DFT results

Task: estimate the r2SCAN result for Be incorporated on the B sublattice next to C incorporated on the N sublattice in cubic BN (F-43m).
Answer: transition level above valence band (0/-1) 0.92 eV and transition level above valence band (-1/-2) 2.73 eV

Q: What does HSE06 give for F incorporated on the Se sublattice in orthorhombic Ag<sub>3</sub>PSe<sub>4</sub> (Pmn2<sub>1</sub>) (site 4b at 0.23 0.64 0.5)?
A: The transition level above valence band (+1/0) is 1.38 eV and the transition level below conduction band (+1/0) is 0.02 eV.

Task: estimate the HSE06 result for Al incorporated on the Ge sublattice in tetragonal Li<sub>2</sub>CaGeO<sub>4</sub> (I-42m).
Answer: transition level above valence band (+1/0) 1.09 eV, transition level below conduction band (+1/0) 5.09 eV, transition level above valence band (0/-1) 1.15 eV and transition level below conduction band (0/-1) 5.03 eV

Task: estimate the DD-RSH-CAM result for the Sb vacancy in cubic K<sub>2</sub>AgSb<sub>3</sub>O<sub>9</sub> (Pn-3).
Answer: transition level above valence band (+1/0) 1.09 eV, transition level below conduction band (+1/0) 3.82 eV, transition level above valence band (-2/-3) 4.57 eV and transition level below conduction band (-2/-3) 0.33 eV

Task: estimate the r2SCAN result for Mg incorporated on the Zn sublattice next to W incorporated on the In sublattice in monoclinic InGaZnO<sub>4</sub> (P2/m) (an ordered alloy).
Answer: transition level above valence band (+2/+1) 1.79 eV

Task: estimate the r2SCAN+rVV10 with HSE06 band edges result for interstitial Sn in monoclinic SnPO<sub>3</sub>F (P2<sub>1</sub>/c).
Answer: transition level above valence band (+4/+2) 0.55 eV, transition level below conduction band (+4/+2) 3.91 eV, transition level above valence band (+2/0) 2.12 eV, transition level below conduction band (+2/0) 2.33 eV, transition level above valence band (0/-1) 2.95 eV and transition level below conduction band (0/-1) 1.51 eV

Q: What does HSE06 give for an interstitial H atom in cubic Y<sub>3</sub>Ga<sub>5</sub>O<sub>12</sub> (Ia-3d)?
A: The transition level above valence band (+1/-1) is 4.49 eV and the transition level below conduction band (+1/-1) is 0.86 eV.

Task: estimate the r2SCAN with HSE06 band edges result for Nb incorporated on the Ti sublattice in normal spinel Mg<sub>2</sub>TiO<sub>4</sub>.
Answer: transition level above valence band (0/-1) 5.74 eV